According to r2SCAN+rVV10, Bi2CeRb3Se6 in C2/m has a principal component of the electric field gradient at the bismuth site of -2.77 ×10²¹ V/m², an EFG asymmetry (Bi) of 0.00, a magnitude of the Bi quadrupole coupling constant of 28.2 MHz and a highest Bi NQR frequency of 4.70 MHz.
At the r²SCAN level, CrK2PN4 in I-4 shows a principal component of the electric field gradient at the chromium site of 2.17 ×10²¹ V/m², an EFG asymmetry (Cr) of 0.00, a magnitude of the Cr quadrupole coupling constant of 7.88 MHz, a highest Cr NQR frequency of 3.94 MHz, a principal component of the electric field gradient at the phosphorus site of 0.13 ×10²¹ V/m² and an EFG asymmetry (P) of 0.00.
According to r²SCAN, CoNi2Se4 in Imma has a principal component of the electric field gradient at the cobalt site of -2.73 ×10²¹ V/m², an EFG asymmetry (Co) of 0.19, a magnitude of the Co quadrupole coupling constant of 27.8 MHz and a highest Co NQR frequency of 5.93 MHz.
At the r²SCAN level, Pt9Ti2Sc in P4/mmm shows a principal component of the electric field gradient at the scandium site of 0.44 ×10²¹ V/m², an EFG asymmetry (Sc) of 0.00, a magnitude of the Sc quadrupole coupling constant of 2.32 MHz, a highest Sc NQR frequency of 0.496 MHz, a principal component of the electric field gradient at the titanium site of -0.23 ×10²¹ V/m² and an EFG asymmetry (Ti) of 0.00.
At the r²SCAN level, Ni7Ge in Fm-3m shows a principal component of the electric field gradient at the germanium site of 0.00 ×10²¹ V/m².
At the r²SCAN level, Lu2Si2O7 in P21/c shows a principal component of the electric field gradient at the lutetium site of 20.0 ×10²¹ V/m², an EFG asymmetry (Lu) of 0.48, a magnitude of the Lu quadrupole coupling constant of 1684 MHz, a highest Lu NQR frequency of 352 MHz, a principal component of the electric field gradient at the silicon site of 1.81 ×10²¹ V/m² and an EFG asymmetry (Si) of 0.65.
According to r²SCAN, Nb5Ge in Cmmm has a principal component of the electric field gradient at the germanium site of -1.09 ×10²¹ V/m², an EFG asymmetry (Ge) of 0.80, a magnitude of the Ge quadrupole coupling constant of 5.17 MHz and a highest Ge NQR frequency of 0.815 MHz.
At the r2SCAN+U level, Ba7Fe(BO3)6 in R-3 shows a principal component of the electric field gradient at the iron site of 1.01 ×10²¹ V/m², an EFG asymmetry (Fe) of 0.00, a principal component of the electric field gradient at the boron site of 2.59 ×10²¹ V/m², an EFG asymmetry (B) of 0.21, a magnitude of the B quadrupole coupling constant of 2.54 MHz and a highest B NQR frequency of 1.28 MHz.
According to r2SCAN+rVV10, LaZn3As3 in P63/m has a principal component of the electric field gradient at the lanthanum site of -10.6 ×10²¹ V/m², an EFG asymmetry (La) of 0.00, a magnitude of the La quadrupole coupling constant of 52.9 MHz, a highest La NQR frequency of 11.3 MHz, a principal component of the electric field gradient at the zinc site of 7.61 ×10²¹ V/m² and an EFG asymmetry (Zn) of 0.13.
At the r²SCAN level, SnGaPt2 in P21/m shows a principal component of the electric field gradient at the gallium site of -6.91 ×10²¹ V/m², an EFG asymmetry (Ga) of 0.41, a magnitude of the Ga quadrupole coupling constant of 28.6 MHz, a highest Ga NQR frequency of 14.7 MHz, a principal component of the electric field gradient at the tin site of 8.61 ×10²¹ V/m² and an EFG asymmetry (Sn) of 0.42.
According to r²SCAN, RhZrSi in Pnma has a principal component of the electric field gradient at the zirconium site of -3.82 ×10²¹ V/m², an EFG asymmetry (Zr) of 0.11, a magnitude of the Zr quadrupole coupling constant of 16.2 MHz, a highest Zr NQR frequency of 4.86 MHz, a principal component of the electric field gradient at the rhodium site of -3.42 ×10²¹ V/m² and an EFG asymmetry (Rh) of 0.70.
According to r2SCAN+rVV10, Ag3Rb2FrAs2 in R-3m has a principal component of the electric field gradient at the silver site of -19.8 ×10²¹ V/m², an EFG asymmetry (Ag) of 0.09, a principal component of the electric field gradient at the arsenic site of 3.88 ×10²¹ V/m², an EFG asymmetry (As) of 0.00, a magnitude of the As quadrupole coupling constant of 29.2 MHz and a highest As NQR frequency of 14.6 MHz.
According to r2SCAN+U+rVV10, MnTl3NaCl6 in R-3c has a principal component of the electric field gradient at the sodium site of -0.51 ×10²¹ V/m², an EFG asymmetry (Na) of 0.00, a magnitude of the Na quadrupole coupling constant of 1.29 MHz, a highest Na NQR frequency of 0.645 MHz, a principal component of the electric field gradient at the thallium site of -4.04 ×10²¹ V/m² and an EFG asymmetry (Tl) of 0.78.
According to r2SCAN+rVV10, TlKB2Cl8 in R-3 has a principal component of the electric field gradient at the boron site of -0.166 ×10²¹ V/m², an EFG asymmetry (B) of 0.00, a magnitude of the B quadrupole coupling constant of 0.163 MHz and a highest B NQR frequency of 0.082 MHz.
According to r2SCAN+rVV10, Er3CsSe5 in Pnma has a principal component of the electric field gradient at the cesium site of -7.26 ×10²¹ V/m², an EFG asymmetry (Cs) of 0.87, a magnitude of the Cs quadrupole coupling constant of 0.602 MHz and a highest Cs NQR frequency of 0.119 MHz.
At the r2SCAN+rVV10 level, ThAuCsSe3 in Cmcm shows a principal component of the electric field gradient at the cesium site of 4.98 ×10²¹ V/m², an EFG asymmetry (Cs) of 0.52, a magnitude of the Cs quadrupole coupling constant of 0.413 MHz, a highest Cs NQR frequency of 0.086 MHz, a principal component of the electric field gradient at the thorium site of 12.0 ×10²¹ V/m² and an EFG asymmetry (Th) of 0.26.